Simulation summary

Calculations on Ca2ScSbO6 in #12 with r2SCAN yield a Bader volume averaged over Ca sites of 12.0 Å^3, a Bader volume averaged over Sc sites of 8.1 Å^3, a Bader volume averaged over Sb sites of 8.6 Å^3 and a Bader volume averaged over O sites of 13.7 Å^3. Calculations on V4O7F5 in #1 with r2SCAN+U yield a Bader volume averaged over V sites of 6.6 Å^3, a Bader volume averaged over O sites of 14.4 Å^3 and a Bader volume averaged over F sites of 13.5 Å^3. Calculations on FrYCdS3 in Cmcm with r2SCAN+rVV10 yield a Bader volume averaged over Fr sites of 41.3 Å^3, a Bader volume averaged over Y sites of 14.6 Å^3, a Bader volume averaged over Cd sites of 18.6 Å^3 and a Bader volume averaged over S sites of 32.9 Å^3. Calculations on Sc3TiAl8 in #160 with r2SCAN yield a Bader volume averaged over Sc sites of 12.6 Å^3, a Bader volume averaged over Ti sites of 14.9 Å^3 and a Bader volume averaged over Al sites of 19.6 Å^3. Calculations on ordered Nb2W0.5Mo2.5 in #123 with r2SCAN yield a Bader volume averaged over Nb sites of 14.9 Å^3, a Bader volume averaged over W sites of 17.1 Å^3 and a Bader volume averaged over Mo sites of 17.6 Å^3. Calculations on BaZnAlGe2 in I-4m2 with r2SCAN yield a Bader volume averaged over Ba sites of 27.0 Å^3, a Bader volume averaged over Zn sites of 16.8 Å^3, a Bader volume averaged over Al sites of 10.4 Å^3 and a Bader volume averaged over Ge sites of 30.3 Å^3. With r2SCAN+rVV10, we obtain for FrTl5Cl6 in #12 a Bader volume averaged over Fr sites of 42.3 Å^3, a Bader volume averaged over Tl sites of 32.7 Å^3 and a Bader volume averaged over Cl sites of 33.2 Å^3. Calculations on CaMo2O4 in #59 with r2SCAN+U yield a Bader volume averaged over Ca sites of 12.9 Å^3, a Bader volume averaged over Mo sites of 12.2 Å^3 and a Bader volume averaged over O sites of 14.2 Å^3. With r2SCAN+rVV10, we obtain for K2Na2HgP2 in #166 a Bader volume averaged over K sites of 24.0 Å^3, a Bader volume averaged over Na sites of 12.3 Å^3, a Bader volume averaged over Hg sites of 45.3 Å^3 and a Bader volume averaged over P sites of 47.3 Å^3. With r2SCAN, we obtain for Pd8Ga2Al in #12 a Bader volume averaged over Pd sites of 16.6 Å^3, a Bader volume averaged over Ga sites of 11.3 Å^3 and a Bader volume averaged over Al sites of 6.9 Å^3. With r2SCAN, we obtain for La3MgAlS7 in #173 a Bader volume averaged over La sites of 20.9 Å^3, a Bader volume averaged over Mg sites of 5.4 Å^3, a Bader volume averaged over Al sites of 5.0 Å^3 and a Bader volume averaged over S sites of 29.3 Å^3. With r2SCAN+rVV10, we obtain for Rb4Sc3USe8 in #166 a Bader volume averaged over Rb sites of 27.5 Å^3, a Bader volume averaged over Sc sites of 11.3 Å^3, a Bader volume averaged over U sites of 21.7 Å^3 and a Bader volume averaged over Se sites of 36.0 Å^3. With r2SCAN, we obtain for Pd7CuAg4 in P-3m1 a Bader volume averaged over Pd sites of 15.9 Å^3, a Bader volume averaged over Cu sites of 11.8 Å^3 and a Bader volume averaged over Ag sites of 15.4 Å^3. Calculations on Ca2PtCu2 in #71 with r2SCAN yield a Bader volume averaged over Ca sites of 14.3 Å^3, a Bader volume averaged over Pt sites of 31.3 Å^3 and a Bader volume averaged over Cu sites of 19.6 Å^3. With r2SCAN, we obtain for Lu4Ni13C4 in #65 a Bader volume averaged over Lu sites of 13.7 Å^3, a Bader volume averaged over Ni sites of 12.9 Å^3 and a Bader volume averaged over C sites of 9.2 Å^3. Calculations on NaSc5Te8 in #12 with r2SCAN+rVV10 yield a Bader volume averaged over Na sites of 14.0 Å^3, a Bader volume averaged over Sc sites of 11.8 Å^3 and a Bader volume averaged over Te sites of 44.9 Å^3. With r2SCAN+rVV10, we obtain for Zr6RuCl15 in Im-3m a Bader volume averaged over Zr sites of 13.0 Å^3, a Bader volume averaged over Ru sites of 25.1 Å^3 and a Bader volume averaged over Cl sites of 29.3 Å^3. Calculations on VRhIr4 in #65 with r2SCAN yield a Bader volume averaged over V sites of 8.5 Å^3, a Bader volume averaged over Rh sites of 13.6 Å^3 and a Bader volume averaged over Ir sites of 15.3 Å^3. With r2SCAN, we obtain for Hf2Pt in #139 a Bader volume averaged over Hf sites of 16.2 Å^3 and a Bader volume averaged over Pt sites of 24.1 Å^3. Calculations on Ba2Pt4AuGe3 in P-4m2 with r2SCAN yield a Bader volume averaged over Ba sites of 23.4 Å^3, a Bader volume averaged over Pt sites of 23.7 Å^3, a Bader volume averaged over Au sites of 21.4 Å^3 and a Bader volume averaged over Ge sites of 16.7 Å^3. With r2SCAN+U+rVV10, we obtain for RbNiIrCl6 in #149 a Bader volume averaged over Rb sites of 28.3 Å^3, a Bader volume averaged over Ni sites of 10.1 Å^3, a Bader volume averaged over Ir sites of 14.8 Å^3 and a Bader volume averaged over Cl sites of 27.7 Å^3. Calculations on AuIn8Sn2 in #12 with r2SCAN yield a Bader volume averaged over Au sites of 26.7 Å^3, a Bader volume averaged over In sites of 25.7 Å^3 and a Bader volume averaged over Sn sites of 29.5 Å^3. With r2SCAN, we obtain for YRuIn in #189 a Bader volume averaged over Y sites of 15.7 Å^3, a Bader volume averaged over Ru sites of 25.9 Å^3 and a Bader volume averaged over In sites of 21.7 Å^3. With r2SCAN+rVV10, we obtain for V2O5 (vanadia) in #14 a Bader volume averaged over V sites of 7.7 Å^3 and a Bader volume averaged over O sites of 16.5 Å^3. With r2SCAN+rVV10, we obtain for C7H10Al3FNO12P3 in #2 a Bader volume averaged over N sites of 11.2 Å^3, a Bader volume averaged over H sites of 6.0 Å^3, a Bader volume averaged over Al sites of 3.4 Å^3, a Bader volume averaged over C sites of 10.1 Å^3, a Bader volume averaged over P sites of 2.7 Å^3 and a Bader volume averaged over O sites of 17.1 Å^3. With r2SCAN+rVV10, we obtain for AgBi3Se5 in C2/m a Bader volume averaged over Ag sites of 20.1 Å^3, a Bader volume averaged over Bi sites of 24.5 Å^3 and a Bader volume averaged over Se sites of 30.6 Å^3. With r2SCAN, we obtain for ZrV2Ru3 in #123 a Bader volume averaged over Zr sites of 14.3 Å^3, a Bader volume averaged over V sites of 9.1 Å^3 and a Bader volume averaged over Ru sites of 18.7 Å^3. With r2SCAN, we obtain for SrLa3MgAlO8 in #38 a Bader volume averaged over Sr sites of 15.7 Å^3, a Bader volume averaged over La sites of 17.9 Å^3, a Bader volume averaged over Mg sites of 4.2 Å^3, a Bader volume averaged over Al sites of 3.1 Å^3 and a Bader volume averaged over O sites of 13.4 Å^3. With r2SCAN+rVV10, we obtain for Na2Sc2ZrSe6 in #12 a Bader volume averaged over Na sites of 9.4 Å^3, a Bader volume averaged over Sc sites of 10.7 Å^3, a Bader volume averaged over Zr sites of 13.3 Å^3 and a Bader volume averaged over Se sites of 35.7 Å^3. Calculations on BaCaFeSe3 in #63 with r2SCAN+rVV10 yield a Bader volume averaged over Ba sites of 27.3 Å^3, a Bader volume averaged over Ca sites of 13.4 Å^3, a Bader volume averaged over Fe sites of 14.3 Å^3 and a Bader volume averaged over Se sites of 35.5 Å^3. Calculations on Cs2ZrAg2Po4 in #21 with r2SCAN+rVV10 yield a Bader volume averaged over Cs sites of 39.6 Å^3, a Bader volume averaged over Zr sites of 18.0 Å^3, a Bader volume averaged over Ag sites of 26.0 Å^3 and a Bader volume averaged over Po sites of 48.7 Å^3. With r2SCAN+U, we obtain for KTl2PuBr6 in #14 a Bader volume averaged over K sites of 22.2 Å^3, a Bader volume averaged over Tl sites of 34.1 Å^3, a Bader volume averaged over Pu sites of 21.4 Å^3 and a Bader volume averaged over Br sites of 42.3 Å^3.